First-principles data

At the Boltzmann equation in r2SCAN+U level, pyrophanite (manganese(II) titanate) (R-3) (remark: without scattering by spins) shows a ratio of maximum to minimum directional lattice thermal conductivity at room temperature from the Boltzmann transport equation with r2SCAN+U of 1.17, a κ_lat along the lowest-conductivity axis (T = 300 K, BTE, r²SCAN+U) of 7.48 W m-1 K-1 and a mean phonon thermal conductivity κ_ph at room temperature calculated using r2SCAN with a Hubbard U correction of 8.34 W m-1 K-1.

According to Boltzmann equation in r2SCAN+U, Ca6MnAl(BO3)6 (P-1) (remark: without scattering by spins) has a ratio of maximum to minimum directional lattice thermal conductivity at room temperature from the Boltzmann transport equation with r2SCAN+U of 1.42, a κ_lat along the lowest-conductivity axis (T = 300 K, BTE, r²SCAN+U) of 1.52 W m-1 K-1 and a mean phonon thermal conductivity κ_ph at room temperature calculated using r2SCAN with a Hubbard U correction of 1.74 W m-1 K-1.